Computed values

Experimentally, KH3Se2O6 (Pbcn) has a formation enthalpy of -1329.1 kJ/mol, or -1.1479 eV/atom (polycrystal, 298.15 K, solution calorimetry). potassium trihydrogen selenite (KH3Se2O6) (Pbcn, no. 60) was studied in B3LYP, where its energy of formation equals -1.04 eV per atom.
Within PBEsol, GaSbAl4N2P4 (Cm, no. 8) is found to have an energy of formation of -0.45 eV per atom.
As measured, NaVO3 (C2/c) has a formation enthalpy of -1147 kJ/mol (monoclinic, 298 K). alpha-sodium vanadium trioxide (C2/c, no. 15) was studied in r2SCAN, where its energy of formation equals -2.50 eV per atom.
zinc vanadium sulfide (Zn4VS5) (P1, no. 1) was studied in r2SCAN, where its energy of formation equals -0.92 eV per atom.
RuCu3Al6 (P3m1) was studied in AM05, where its energy of formation equals -0.30 eV per atom.
Within r2SCAN+rVV10, NdBr2Cl (Pm) is found to have an energy of formation of -2.37 eV per atom.
LiBa4Bi3O12 (Im-3m) was studied in PBEsol, where its energy of formation equals -1.91 eV per atom.
zirconium titanium ruthenium nitride (Zr4TiRuN6) (Amm2, no. 38) was studied in PET-OMat-S (machine-learned potential), where its energy of formation equals -1.29 eV per atom.
Within r2SCAN, tin phosphide (SnP2) (Cmmm, no. 65) is found to have an energy of formation of 0.04 eV per atom.
Within r2SCAN, aluminum boride (Al2B5) (P6_3/mmc, no. 194) is found to have an energy of formation of 0.15 eV per atom.
Within r2SCAN+U+rVV10, vanadyl molybdate (VMoO5) (P4/n, no. 85) is found to have an energy of formation of -2.13 eV per atom.
calcium tin fluoride (Ca2SnF8) (C2/m, no. 12) was studied in SevenNet-0 (machine-learned potential), where its energy of formation equals -3.25 eV per atom.
Within PET-OMAD-S (machine-learned potential), Ga3PAsSb (Cm, no. 8) is found to have an energy of formation of -0.26 eV per atom.
Within r2SCAN+rVV10, silver tin telluride (Ag2Sn2Te3) (P2_1/c, no. 14) is found to have an energy of formation of -0.10 eV per atom.
ordered Cs0.5Rb0.5AtO3 (Pm, no. 6) was studied in r2SCAN, where its energy of formation equals -0.97 eV per atom.
Within r2SCAN+rVV10, lithium selenide (Li3Se4) (C2, no. 5) is found to have an energy of formation of -0.86 eV per atom.
Within r2SCAN, lithium zinc orthogermanate (Li2ZnGeO4) (Pmn2_1, no. 31) is found to have an energy of formation of -2.04 eV per atom.
Within r2SCAN+rVV10, Ca4AsTe2Cl (P2/m, no. 10) is found to have an energy of formation of -1.91 eV per atom.
Within HSE06, K2AlHF4 (P4/mmm, no. 123) is found to have an energy of formation of -2.75 eV per atom.
iron copper nitride (FeCuN) (P4/nmm, no. 129) was studied in r2SCAN (remark: doubtful), where its energy of formation equals 0.14 eV per atom.
ordered Cs0.5Na0.5MgSb (P4mm, no. 99) was studied in r2SCAN+rVV10, where its energy of formation equals -0.66 eV per atom.
intermetallic Ba5Rh2Au (I4/mcm, no. 140) was studied in r2SCAN, where its energy of formation equals -0.35 eV per atom.
Within r2SCAN, platinum silver oxide (Pt3AgO) (R-3m, no. 166) is found to have an energy of formation of 0.05 eV per atom.
Within r2SCAN, nickel aluminum germanide (NiAlGe2) (R-3m, no. 166) is found to have an energy of formation of -0.29 eV per atom.